Within r2SCAN, GaCo8Zr3 in R3m is found to have a total magnetic moment per atom of 0.78 μB per atom.

Within r2SCAN, RuNi6Ca3B2 in R-3m is found to have a total magnetic moment per atom of 0.00 μB per atom.

AlSb7O19 in C2 was studied in r2SCAN, where its total magnetic moment per atom equals 0.00 μB per atom.

Within r2SCAN, Pd2CuF6 in P42/mnm is found to have a total magnetic moment per atom of 0.00 μB per atom.

Within r2SCAN, Nb2LaO6 in Pnma (remark: the magnetic order is undecided) is found to have a total magnetic moment per atom of 0.03 μB per atom.

Within r2SCAN, InZrRh2 in Fm-3m is found to have a total magnetic moment per atom of 0.10 μB per atom.

In2Co4Y2La in C2/m was studied in r2SCAN, where its total magnetic moment per atom equals 0.57 μB per atom.

Cu2Ir4B3 in Amm2 was studied in r2SCAN, where its total magnetic moment per atom equals 0.00 μB per atom.

cubic double perovskite Sr2MnWO6 in Fm-3m was studied in r2SCAN+U, where its total magnetic moment per atom equals 0.00 μB per atom.

ZnCo8Nb3 in P3m1 was studied in PBEsol, where its total magnetic moment per atom equals 0.22 μB per atom.

IrCsO4 in I41/a was studied in r2SCAN, where its total magnetic moment per atom equals 0.00 μB per atom.

Within PBE, CaFe4Sb12 in Im-3 is found to have a total magnetic moment per atom of 0.12 μB per atom.

Within r2SCAN, ZnPtNi4 in Cmmm is found to have a total magnetic moment per atom of 0.46 μB per atom.

MnHf in Pm-3m was studied in r2SCAN (remark: the magnetic order is undecided), where its total magnetic moment per atom equals 1.18 μB per atom.

Within rSCAN, antiperovskite tetracobalt nitride (uniaxial [111] strain of +2%) is found to have a total magnetic moment per atom of 1.35 μB per atom.

GdKTe2 in R-3m (uniaxial [0001] strain of +0.8%) was studied in PBEsol, where its total magnetic moment per atom equals 1.75 μB per atom.

OsRu2Re3B9 in P-62m was studied in r2SCAN, where its total magnetic moment per atom equals 0.00 μB per atom.

NbCoNiAl in F-43m (+2% uniaxial strain along [111]) was studied in HSE06, where its total magnetic moment per atom equals 0.63 μB per atom.

Ni5Pd4 in I4/mmm was studied in r2SCAN, where its total magnetic moment per atom equals 0.61 μB per atom.

Pt3Fe13 in Pm-3m was studied in r2SCAN, where its total magnetic moment per atom equals 2.44 μB per atom.

Within r2SCAN, GaFe3Si2 in P6/mmm is found to have a total magnetic moment per atom of 0.00 μB per atom.

Within r2SCAN+rVV10, RuCaNaCl6 in P-31c is found to have a total magnetic moment per atom of 0.00 μB per atom.

Within r2SCAN+rVV10, ReK2Cl4F2 in I4/mmm is found to have a total magnetic moment per atom of 0.00 μB per atom.

LaCo4Sb12 in Im-3 was studied in r2SCAN, where its total magnetic moment per atom equals 0.18 μB per atom.

Zn2V3 in I4/mmm was studied in r2SCAN, where its total magnetic moment per atom equals 0.00 μB per atom.

Within r2SCAN, Pu3NaK2O12 in R-3m is found to have a total magnetic moment per atom of 0.06 μB per atom.

Within r2SCAN+rVV10, Tl3InNp2S6 in C2/m is found to have a total magnetic moment per atom of 0.67 μB per atom.

Within HSE06, MnSe (manganese selenide) in R-3m is found to have a total magnetic moment per atom of 0.00 μB per atom.

Within r2SCAN, CaMnSb3 in Pbcm is found to have a total magnetic moment per atom of 0.00 μB per atom.

NiCoGe(10-10) in P-62m (film 5.7 angstroms in thickness) was studied in HSE06, where its total magnetic moment per atom equals 0.73 μB per atom.

Hg2SrF8 in I422 was studied in r2SCAN, where its total magnetic moment per atom equals 0.00 μB per atom.

IrRbPoO6 in P312 was studied in r2SCAN, where its total magnetic moment per atom equals 0.00 μB per atom.